{"formula": "Cs3U3SnS8", "sg": "R-3m", "xc": "r2SCAN+rVV10", "ΔE_hull [meV per atom]": 24, "cohesive energy per atom [eV/atom]": 4.83, "DOS(E_F) [per eV per atom]": 0.27, "bare electronic specific heat coefficient γ [mJ/(mol K²)]": 9.4, "ρ [g/cm^3]": 5.25, "formation energy with SOC [eV/atom]": -1.591}
{"formula": "Zr₄GeAs₇", "sg": "Pm, #6", "xc": "r2SCAN", "ΔE_hull [meV per atom]": 7, "cohesive energy per atom [eV/atom]": 4.83, "DOS(E_F) [per eV per atom]": 0.18, "bare electronic specific heat coefficient γ [mJ/(mol K²)]": 5.2, "ρ [g/cm^3]": 6.96}
{"formula": "Mg₄In₄Sn₅", "sg": "I4/m, #87", "xc": "r2SCAN", "ΔE_hull [meV per atom]": 120, "cohesive energy per atom [eV/atom]": 2.52, "DOS(E_F) [per eV per atom]": 0.42, "bare electronic specific heat coefficient γ [mJ/(mol K²)]": 13.0, "ρ [g/cm^3]": 5.96, "formation energy with SOC [eV/atom]": 0.001}
{"formula": "SrLa2MgCo", "sg": "P4/mmm", "xc": "r2SCAN", "ΔE_hull [meV per atom]": 109, "cohesive energy per atom [eV/atom]": 3.19, "DOS(E_F) [per eV per atom]": 0.70, "bare electronic specific heat coefficient γ [mJ/(mol K²)]": 8.20, "ρ [g/cm^3]": 4.74}
{"formula": "Zr₃CoNiIrAl₃", "sg": "P6̄, #174", "xc": "r2SCAN", "ΔE_hull [meV per atom]": 17, "cohesive energy per atom [eV/atom]": 5.67, "DOS(E_F) [per eV per atom]": 0.47, "bare electronic specific heat coefficient γ [mJ/(mol K²)]": 10.08, "ρ [g/cm^3]": 7.52, "formation energy with SOC [eV/atom]": -0.744}
{"formula": "ZnSc₅S₈", "sg": "F4̄3m, #216", "xc": "r2SCAN", "ΔE_hull [meV per atom]": 62, "cohesive energy per atom [eV/atom]": 5.20, "DOS(E_F) [per eV per atom]": 0.30, "bare electronic specific heat coefficient γ [mJ/(mol K²)]": 9.8, "ρ [g/cm^3]": 3.04}
{"formula": "CaEu₂Cu₂O₆", "sg": "C2/c, #15", "xc": "r2SCAN", "ΔE_hull [meV per atom]": 42, "cohesive energy per atom [eV/atom]": 5.11, "DOS(E_F) [per eV per atom]": 0.37, "bare electronic specific heat coefficient γ [mJ/(mol K²)]": 9.7, "ρ [g/cm^3]": 6.81}
{"formula": "C15b AuBe₅", "xc": "r2SCAN", "ΔE_hull [meV per atom]": 0.0, "cohesive energy per atom [eV/atom]": 3.83, "DOS(E_F) [per eV per atom]": 0.15, "bare electronic specific heat coefficient γ [mJ/(mol K²)]": 2.10, "ρ [g/cm^3]": 7.09, "formation energy with SOC [eV/atom]": -0.107}